Simulation summary

Compound & Space group & Theory & Remark & Energy of mixing from Cu3As and Au3As in the Pm-3m structure [meV/atom] \\
\hline
Cu$_{3}$Au$_{3}$As$_{2}$ & Fmmm & r2SCAN & doubtful: the cell and its end members may not have kept one structure & -4.478 \\